HSEsol+SOC run on HfAlSe [P4/nmm] finished: calculated electronic band gap = 0.00 eV
r²SCAN with HSE06 band edges run on wurtzite GaP [P63mc], Sn on Ga's site, in the growth that favours it most finished: defect formation energy at the valence band maximum (q = +1) = -0.52 eV, defect formation energy at the valence band maximum (q = 0) = 1.42 eV, defect formation energy at the valence band maximum (q = -1) = 3.41 eV, defect formation energy at the valence band maximum (q = -2) = 6.22 eV
DFT-HSE06 run on Al4La [No. 71], Y at the La position (Y_La), 1 out of 5 finished: substitutional energy = 0.71 eV
SevenNet-l3i5 (machine-learned potential) run on ordered Ta1.5Nb0.5Mn(1 0 1) slab [No. 123], film thickness 11.7 Å finished: surface energy per unit area = 2.22 J/m2
DFT-r2SCAN run on AsB3La4Rh12 [No. 229] finished: volume = 16.4 Å^3/atom
DFT-HSE06 run on AlY2Zn2, slab model of the (100) surface, ca. 10 Å thick, in the ordered crystal's own setting, outermost Y sites occupied by Sc finished: DOS within ~0.2 eV of EF = 0.698 states/eV per atom
DFT-r2SCAN run on Ni25Pr4 [No. 166] (remark: 4f moments left out) finished: highest magnetic moment on any atom = 0.69 μ_B, saturation magnetization = 0.33 T, abs(P(EF)) = 60 %, energy of the lowest non-ferromagnetic order relative to the ferromagnetic state = 8 meV per magnetic atom
DFT-r2SCAN run on YMg11Cu [C2/m] finished: elastic stiffness C11 = 90.2 GPa, elastic stiffness C12 = 20.0 GPa, elastic stiffness C13 = 21.6 GPa, elastic stiffness C22 = 84.2 GPa, elastic stiffness C23 = 31.8 GPa, elastic stiffness C33 = 83.1 GPa